Computed values

Compound	Space group	Case	Method	Harmonic heat capacity at 298 K by a learned potential [J/(mol K)]
Te3O5F2	P2_1, No. 4	-	a learned potential, harmonic, at constant volume, on a structure that the potential relaxed and DFT didn't	198
LuAu2	I4/mmm, No. 139	-	a learned potential, harmonic, at constant volume, on a structure that the potential relaxed and DFT didn't	73.5
Pb5Bi3Te10	P-3m1	-	a learned potential, harmonic, at constant volume, on a structure that the potential relaxed and DFT didn't	443
Ag2HgF4	Pbam, No. 55	-	a learned potential, harmonic, at constant volume, on a structure that the potential relaxed and DFT didn't	163.1
CsHg2I5	R3, No. 146	element: Cs	a learned potential, harmonic, at constant volume, on a structure that the potential relaxed and DFT didn't	196.8
Sr2Y5As4	P-3m1, No. 164	element: Sr	a learned potential, harmonic, at constant volume, on a structure that the potential relaxed and DFT didn't	263
TaCrH3	P4/nmm, No. 129	element: H	a learned potential, harmonic, at constant volume, on a structure that the potential relaxed and DFT didn't	53.5
TlCaI3	Pnma, No. 62	-	a learned potential, harmonic, at constant volume, on a structure that the potential relaxed and DFT didn't	122.5
CuHgSCl	P2/m, No. 10	-	PET-MAD, harmonic, at constant volume, on a structure that the potential relaxed and DFT didn't	94.0
Ag2GaTe2I	I-4m2, No. 119	element: Ag	a learned potential, harmonic, at constant volume, on a structure that the potential relaxed and DFT didn't	145.8
CsMgH3	Pm-3m, No. 221	-	a learned potential, harmonic, at constant volume, on a structure that the potential relaxed and DFT didn't	72.5
GdIrBe2H2	R-3m, No. 166	element: H	a learned potential, harmonic, at constant volume, on a structure that the potential relaxed and DFT didn't	93.0
MoGeSi	P4/nmm	element: Ge	a learned potential, harmonic, at constant volume, on a structure that the potential relaxed and DFT didn't	64.8
Lu4Pd3	I4/mmm, No. 139	-	a learned potential, harmonic, at constant volume, on a structure that the potential relaxed and DFT didn't	171.5
Pt4Zn3Al	I4/mmm	-	PET-MAD, harmonic, at constant volume, on a structure that the potential relaxed and DFT didn't	189.6
SrMg4Sn4	P4/mmm, No. 123	element: Sr	a learned potential, harmonic, at constant volume, on a structure that the potential relaxed and DFT didn't	216.0
TlYI4	P-1, No. 2	-	PET-MAD, harmonic, at constant volume, on a structure that the potential relaxed and DFT didn't	147.6
K2Sn2O3	R32, No. 155	-	a learned potential, harmonic, at constant volume, on a structure that the potential relaxed and DFT didn't	153.3
Sr2PdC3	P3m1, No. 156	-	a learned potential, harmonic, at constant volume, on a structure that the potential relaxed and DFT didn't	101.4
Re2O5 (rhenium(V) oxide)	Cmmm, No. 65	-	a learned potential, harmonic, at constant volume, on a structure that the potential relaxed and DFT didn't	123.9
Ta3Ru4SnAs2	P3m1, No. 156	element: Sn	a learned potential, harmonic, at constant volume, on a structure that the potential relaxed and DFT didn't	236
Rh2BH	P63/mmc	-	a learned potential, harmonic, at constant volume, on a structure that the potential relaxed and DFT didn't	76.0
TiNb2Ge2	P4/mbm, No. 127	element: Ge	a learned potential, harmonic, at constant volume, on a structure that the potential relaxed and DFT didn't	114.0